r2SCAN with HSE06 band edges run on zircon-type CrCaO4, missing Cr atom finished: unpaired-spin count for q = +2 = 0.00, unpaired-spin count for q = +1 = 1, unpaired-spin count for q = 0 = 0.00
r2SCAN with HSE06 band edges run on W2Sr3O9 in C2/c, #15, substitutional Cl impurity at the O site, Wyckoff position 8f (0.16, 0.01, 0.41) (remark: further charges may be stable) finished: unpaired-spin count for q = +1 = 0.00, unpaired-spin count for q = 0 = 1
r2SCAN+rVV10 with HSE06 band edges run on alpha-SnSe, interstitial Sn (remark: further charges may be stable) finished: unpaired-spin count for q = +4 = 0.00, unpaired-spin count for q = +3 = 1, unpaired-spin count for q = +2 = 0.00, unpaired-spin count for q = 0 = 0.00
r2SCAN with HSE06 band edges run on podlesnoite (BaCa2C2O6F2), missing Ba atom (remark: further charges may be stable) finished: unpaired-spin count for q = -1 = 1, unpaired-spin count for q = -2 = 0.00
r2SCAN with HSE06 band edges run on NaErO2 in C2/c, O vacancy, site 8f at 0.21 0.44 0.21 finished: unpaired-spin count for q = +2 = 0.00, unpaired-spin count for q = +1 = 1, unpaired-spin count for q = 0 = 0.00
r2SCAN+rVV10 with HSE06 band edges run on V2O5 in Pnma, interstitial Li (remark: further charges may be stable) finished: unpaired-spin count for q = +1 = 0.00, unpaired-spin count for q = 0 = 1
r2SCAN with HSE06 band edges run on InMg2PN4 in Pmn21, #31, missing Mg atom finished: unpaired-spin count for q = -1 = 1, unpaired-spin count for q = -2 = 0.00
r2SCAN with HSE06 band edges run on alpha-BeO, substitutional Cu impurity at the Be site finished: unpaired-spin count for q = +2 = 1, unpaired-spin count for q = +1 = 2, unpaired-spin count for q = 0 = 1, unpaired-spin count for q = -1 = 0.00, unpaired-spin count for q = -3 = 0.00
r2SCAN with HSE06 band edges run on larnite (Ca2SiO4), missing O atom, 4e site (0.15, 0.17, 0.14) finished: unpaired-spin count for q = +2 = 0.00, unpaired-spin count for q = 0 = 0.00, unpaired-spin count for q = -1 = 1
r2SCAN with HSE06 band edges run on In2CaS4 in Cccm, #66, missing In atom finished: unpaired-spin count for q = +3 = 0.00, unpaired-spin count for q = +2 = 1, unpaired-spin count for q = +1 = 0.00, unpaired-spin count for q = -1 = 0.00, unpaired-spin count for q = -2 = 1, unpaired-spin count for q = -3 = 0.00
r2SCAN with HSE06 band edges run on LaBa2SbO6 in R-3, #148, substitutional Mg impurity at the La site finished: unpaired-spin count for q = +2 = 1, unpaired-spin count for q = +1 = 0.00, unpaired-spin count for q = 0 = 1, unpaired-spin count for q = -1 = 0.00
r2SCAN+rVV10 with HSE06 band edges run on C11H16Cl3N5Pd in P-1, #2, missing N atom, crystallographic site 2i, (x, y, z) = (0.1, 0.8, 0.45) finished: unpaired-spin count for q = +1 = 0.00, unpaired-spin count for q = 0 = 1, unpaired-spin count for q = -1 = 0.00
r2SCAN with HSE06 band edges run on In2Sr2O5 in C2/m, #12, missing Sr atom (remark: further charges may be stable) finished: unpaired-spin count for q = +2 = 0.00, unpaired-spin count for q = 0 = 0.00, unpaired-spin count for q = -1 = 1, unpaired-spin count for q = -2 = 0.00
r2SCAN with HSE06 band edges run on WSrBa2O6 in R-3, #148, missing O atom (remark: further charges may be stable) finished: unpaired-spin count for q = +2 = 0.00, unpaired-spin count for q = +1 = 1